Computed values

At the PET-OMat-S+D3(BJ) (machine-learned potential) level, a two-dimensional crystal of trigonal Ga2TeSe [#156] (2 layers thick) shows an energy of cleavage of 0.3 J/m2.
At the PBE+D3(BJ) level, a two-dimensional crystal of monoclinic Pt3S2Se4 [#12] (2 layers thick) shows an energy of cleavage of 0.6 J/m2.
According to LDA, a two-dimensional crystal of β-zirconium chloronitride (1L) has an energy of cleavage of 0.1 J/m2.
At the rev-vdW-DF2 level, a two-dimensional crystal of rhombohedral TiFeCl6 (titanium iron chloride) [#146] (1L) shows an energy of cleavage of 0.2 J/m2.
According to PBE+D3, a sheet of As [Cmce] (3 layers) has an energy of cleavage of 0.5 J/m2.
At the PBE+D3(BJ) level, a two-dimensional crystal of monoclinic Hf2ZrSe6 (hafnium zirconium selenide) [#12] (1L) shows an energy of cleavage of 0.4 J/m2.
At the rVV10 level, a two-dimensional crystal of monoclinic ZnWO4 (zinc tungsten oxide) [#15] (1L) shows an energy of cleavage of 0.4 J/m2.
At the PBE+D3(BJ) level, a two-dimensional crystal of CdI2-type platinum(IV) selenide (5 layers thick) shows an energy of cleavage of 0.7 J/m2.
According to r²SCAN+D3(BJ), a sheet of BiSbTe3 [P21/m] (2 layers) has an energy of cleavage of 0.3 J/m2.
According to rev-vdW-DF2, a two-dimensional crystal of CdCl2-type cobaltous chloride (1L) has an energy of cleavage of 0.2 J/m2.
According to SevenNet-l3i5+D3(BJ) (machine-learned potential), a two-dimensional crystal of monoclinic Sb4SeSTe4 [#6] (2 layers thick) has an energy of cleavage of 0.4 J/m2.
According to optB86b-vdW, a two-dimensional crystal of rhombohedral C (carbon) [#166] (2 layers thick) has an energy of cleavage of 0.4 J/m2.
According to r²SCAN+D4, a two-dimensional crystal of monoclinic Bi4SeS5 [#6] (3 layers thick) has an energy of cleavage of 0.2 J/m2.
According to PBE+D3(BJ), a two-dimensional crystal of rhombohedral WSeTe [#160] (2 layers thick) has an energy of cleavage of 0.7 J/m2.
According to SevenNet-0+D3(BJ) (machine-learned potential), a two-dimensional crystal of rhombohedral Zn2PI [#160] (2 layers thick) has an energy of cleavage of 0.3 J/m2.
At the PET-OMat-S+D3(BJ) (machine-learned potential) level, a two-dimensional crystal of hexagonal Hg3AsSe3SI [#186] (1L) shows an energy of cleavage of 0.4 J/m2.